## Ni₂CuGa (space group #123)
mBEEF results
unit-cell volume: 44.88 Å³
number of formula units Z: 1
volume per atom: 11.22 Å³

## SrMoS4 (space group I41/amd)
optB88-vdW results
unit-cell volume (24 atoms): 682.1 Å³

## cubic potassium bismuthide (space group #225)
r2SCAN results
unit-cell volume (Z = 4): 636.3 Å³

## Tl₄OIBr (space group #11)
r2SCAN+rVV10 results
unit-cell volume: 437.9 Å³
number of atoms in the cell: 14

## PmAgGa3 (space group I-4m2)
r2SCAN+rVV10 results
unit-cell volume (10 atoms): 192.8 Å³

## NaCaSn₃GeAs₄ (space group #6)
r2SCAN+rVV10 results
unit-cell volume (Z = 2): 491.0 Å³
volume per atom: 24.55 Å³

## LaBiTe (space group #129)
PBEsol results
unit-cell volume (6 atoms): 188.7 Å³

## Mo₂Be₂C₃ (space group #194)
r2SCAN results
unit-cell volume (14 atoms): 122.1 Å³
volume per atom: 8.720 Å³

## K2PtS2 (space group Cmc21)
LDA results
unit-cell volume (Z = 4): 460.9 Å³

## silicon (space group #63)
CHGNet 0.3.0 (machine-learned potential) results
unit-cell volume (4 atoms): 60.86 Å³
volume per atom: 15.22 Å³

## Sc2NiSi3 (space group P6/mmm)
r2SCAN results
unit-cell volume (Z = 2): 194.8 Å³

## zinc-blende FeN (space group F-43m)
PBE results
remark: doubtful
unit-cell volume: 76.77 Å³
number of formula units Z: 4

## MgYCuP₂ (space group #8)
r2SCAN results
unit-cell volume (Z = 2): 189.1 Å³

## Al₃₂C₁₆OSe₈S₇ (space group #82)
r2SCANh results
unit-cell volume (Z = 2): 1981 Å³

## Au3O2 (space group R-3m)
PBEsol results
unit-cell volume (hexagonal axes): 239.6 Å³
number of atoms in the cell: 15

## CrRh₆Ag (space group #123)
PBEsol results
unit-cell volume (8 atoms): 108.7 Å³